Ca2HgP2 (I4/mmm); DFT-PBEsol; heat of formation: -0.81 eV atom⁻¹
Fe6HfP4 (P-6m2); DFT-r2SCAN; stiffness matrix element C11: 309 GPa; stiffness matrix element C12: 70.7 GPa; stiffness matrix element C13: 86.0 GPa; stiffness matrix element C33: 322 GPa; stiffness matrix element C44: 115 GPa
Ba2LaO6Rh (Fm-3m); MACE-MPA-0 (machine-learned potential); longitudinal sound velocity v_l (polycrystalline): 5.152 km s⁻¹; shear sound speed (polycrystalline): 2.510 km s⁻¹; Debye temperature derived from elastic moduli: 332.0 K
ClNbO8Pb2Se2 (P2_1), chlorine vacancy, at the allowed chemical potentials that minimize its formation energy; r²SCAN with HSE06 band edges (remark: further charges may be stable); defect formation energy at the valence band maximum (q = +1): -1.46 eV